At the DFT (r2SCAN) level, LaPd₂BiAs in P4/nmm shows a reflectivity (450 nm) of 46 %, a reflectivity (550 nm) of 49 %, a reflectivity (633 nm) of 46 % and a reflectivity (650 nm) of 45 %.

At the DFT (r2SCAN) level, TaRh₄In₃ in P4/mmm shows a reflectivity (450 nm) of 47 %, a reflectivity (550 nm) of 50 %, a reflectivity (633 nm) of 52 % and a reflectivity (650 nm) of 52 %.

According to r²SCAN+rVV10, BaYbCdP₂ in Cmc2₁ has a reflectivity (450 nm) of 38 %, a reflectivity (550 nm) of 34 %, a reflectivity (633 nm) of 31 % and a reflectivity (650 nm) of 30 %.

According to DFT (r2SCAN), ordered TiGe₀.₅Si₀.₅ in P2₁/m has a reflectivity (450 nm) of 43 %, a reflectivity (550 nm) of 49 %, a reflectivity (633 nm) of 52 % and a reflectivity (650 nm) of 52 %.

At the DFT (r2SCAN) level, Pd₂TiIn in P4/mmm shows a reflectivity (450 nm) of 49 %, a reflectivity (550 nm) of 49 %, a reflectivity (633 nm) of 54 % and a reflectivity (650 nm) of 55 %.

At the DFT (r2SCAN) level, HfRhPdSn in F4̄3m shows a reflectivity (450 nm) of 48 %, a reflectivity (550 nm) of 42 %, a reflectivity (633 nm) of 39 % and a reflectivity (650 nm) of 37 %.

According to r²SCAN+rVV10, CuHg2GaSe4 in I-4 has a reflectivity (450 nm) of 28 %, a reflectivity (550 nm) of 31 %, a reflectivity (633 nm) of 35 % and a reflectivity (650 nm) of 36 %.

According to r²SCAN+rVV10, La₅RuTe₂ in Pbam has a reflectivity (450 nm) of 37 %, a reflectivity (550 nm) of 48 %, a reflectivity (633 nm) of 50 % and a reflectivity (650 nm) of 50 %.

According to DFT (r2SCAN), Y₂CoGa₈ in P4/mmm has a reflectivity (450 nm) of 62 %, a reflectivity (550 nm) of 63 %, a reflectivity (633 nm) of 65 % and a reflectivity (650 nm) of 64 %.

At the r²SCAN+rVV10 level, AuGeSb in C2 shows a reflectivity (450 nm) of 60 %, a reflectivity (550 nm) of 57 %, a reflectivity (633 nm) of 58 % and a reflectivity (650 nm) of 58 %.

According to DFT (r2SCAN), Ca3Rh4Si4 in I-43m has a reflectivity (450 nm) of 44 %, a reflectivity (550 nm) of 45 %, a reflectivity (633 nm) of 42 % and a reflectivity (650 nm) of 44 %.

According to DFT (r2SCAN), B2 CaHg has a reflectivity (450 nm) of 53 %, a reflectivity (550 nm) of 68 %, a reflectivity (633 nm) of 75 % and a reflectivity (650 nm) of 75 %.